At the DFT-PBEsol level, monoclinic Ti$_3$Cr$_2$N$_5$ (#12) (remark: another spin order may be lower) shows a magnetic moment per formula unit of 3.90 μB. At the r²SCAN+rVV10 level, trigonal Cr$_2$Al (#164) shows a total spin moment of 0.00 μB per formula unit. According to DFT (LDA), tetragonal PuOs$_2$Si$_2$ (#139) has a net moment of 4.88 μB/formula unit. At the r²SCAN+rVV10 level, monoclinic Cs$_2$Gd$_6$N$_2$Te$_7$ (#12) shows a net moment per formula unit of 0.00 μB. According to DFT (LDA), monoclinic Ti$_4$CoS$_8$ (#12) has a total spin moment per formula unit of 0.61 μB. According to r²SCAN+rVV10, monoclinic Na2UTe3 (C2/m, monoclinic) has a net moment of 2.00 μB/formula unit. According to DFT-r2SCAN, orthorhombic CeFeCo (#74) has a net moment per formula unit of 2.12 μB. At the DFT-r2SCAN level, rhombohedral barium hypomanganate (Ba$_3$Mn$_2$O$_8$) (#166) shows a magnetic moment of 0.00 μB/formula unit. At the DFT-r2SCAN level, Nb2Fe3Ir (P63/mmc) shows a total spin moment of 0.00 μB/formula unit. According to DFT-r2SCAN, Co3RhSi2 (Pmn21) has a magnetic moment of 3.25 μB per formula unit. At the rev-vdW-DF2 level, orthorhombic NiHgO$_4$ (#38) shows a net magnetisation of 0.25 μB per formula unit. According to DFT-r2SCAN, hexagonal BaCaBi (#194) has a total magnetic moment per formula unit of 0.27 μB. At the DFT-PBE level, KFeAs (P4/nmm) shows a net magnetic moment per f.u. of 0.00 μB. At the DFT-r2SCAN level, monoclinic CuIrO$_2$ (#10) (remark: the magnetic order is undecided) shows a total magnetic moment of 0.39 μB per formula unit. At the r²SCAN+rVV10 level, tetragonal Ba$_4$As$_2$Br (#122) shows a magnetic moment of 0.9 μB/formula unit. At the DFT-r2SCAN level, orthorhombic CoPt$_6$Fe$_5$ (#65) (remark: another spin order may be lower) shows a net moment of 20.11 μB/formula unit. At the DFT-r2SCAN level, tetragonal CuScGaPN$_4$ (#82) shows a total magnetic moment of 0.00 μB/formula unit. According to HSEsol, triclinic KMg$_{15}$Zn$_{15}$GaTe$_{32}$ (#1) has a total magnetic moment of 0.00 μB/formula unit. According to r²SCAN+D4, trigonal bismuthyl fluoride (BiOF) (#157) has a magnetic moment per formula unit of 0.00 μB. According to r²SCAN+rVV10, monoclinic Rb$_3$NaNp$_2$Te$_6$ (#12) has a total spin moment of 0.00 μB/formula unit. According to PBEsol+SOC, tetragonal Sr$_3$NiN$_2$O (#123) has a magnetic moment per formula unit of 0.00 μB. According to DFT-r2SCAN, trigonal CaCdFe$_5$Zn$_5$ (#156) (remark: another spin order may be lower) has a magnetic moment of 12.17 μB per formula unit. According to PBE+U, CsVAs2O8 (C2/m) has a total spin moment of 0.00 μB per formula unit. At the r²SCAN+rVV10 level, monoclinic P$_2$Te$_3$ (#12) shows a net magnetisation of 0.00 μB per formula unit.